AlMn$_5$Ti$_4$ (#83) (double counting: fixed, bands: r2scan, kelvin: 600) was studied in r²SCAN+DMFT at 600 K with a fixed double counting, where its smaller of the magnetic-ion shares of the valence and conduction band edge states in DMFT, taken as 0 when no gap exists or a wide band sets it equals 0.00 % and its electronic heat capacity coefficient by DMFT equals 86 mJ/(mol K²).

Within r²SCAN+DMFT at 600 K with a fixed double counting, Co$_2$As (#38) is found to have a smaller of the magnetic-ion shares of the valence and conduction band edge states in DMFT, taken as 0 when no gap exists or a wide band sets it of 0.00 % and an electronic heat capacity coefficient by DMFT of 19.8 mJ/(mol K²).